At the r2SCAN+rVV10 level, LaSbTe (space group Pnma, orthorhombic) shows a cohesive energy per atom of 4.65 eV/atom, a theoretical density of 6.84 g/cm³ and an energy of formation including the spin-orbit interaction of -1.467 eV/atom.

At the r2SCAN level, YCo5 (space group P6/mmm) shows a cohesive energy per atom of 4.70 eV/atom and a theoretical density of 7.71 g/cm³. Measurements on YCo5 (P6/mmm) find a density of 7.59 g/cm³ (hexagonal).

At the r2SCAN+rVV10 level, NpSe₂I₁₂ (space group R-3m, rhombohedral) shows a cohesive energy per atom of 2.18 eV/atom, a theoretical density of 4.22 g/cm³ and an energy of formation including the spin-orbit interaction of -0.327 eV/atom.

According to r2SCAN, WTi₂CoN₅ (space group P1, triclinic) has a cohesive energy per atom of 6.06 eV/atom.

At the r2SCAN+rVV10 level, NpTe2I2 (space group C2/m) shows a cohesive energy per atom of 3.48 eV/atom, a theoretical density of 6.17 g/cm³ and an energy of formation including the spin-orbit interaction of -0.870 eV/atom.

At the r2SCAN level, AmYb₂SbO₆ (space group P2₁/c, monoclinic) shows a cohesive energy per atom of 5.34 eV/atom, a theoretical density of 9.65 g/cm³ and an energy of formation including the spin-orbit interaction of -2.745 eV/atom.

At the r2SCAN+rVV10 level, SnPaCs₂Te₄ (space group P2/m, monoclinic) shows a cohesive energy per atom of 3.76 eV/atom, a theoretical density of 5.77 g/cm³ and an energy of formation including the spin-orbit interaction of -1.014 eV/atom.

At the AFQMC level, Se₂O (space group C2, monoclinic) shows a cohesive energy per atom of 2.776 eV/atom.